First-principles data

| crystal | symmetry | method | cell volume [Å³] | number of atoms in the cell |
|---|---|---|---|---|
| ZnRuPd6 | P4/mmm | MACE-MPA-0 (machine-learned potential) | 120.3 | 8 |